Simulation summary

[GGA-PBE] AuSbTe₂(112̄0) in #160, 4.2 Å film: conduction band minimum below the vacuum level = 3.5 eV
[PBE+D4] Ga₂AlSb₃ (gallium aluminum antimonide) in #119, (100)-oriented surface, 6.6 Å film: conduction band minimum below the vacuum level = 4.6 eV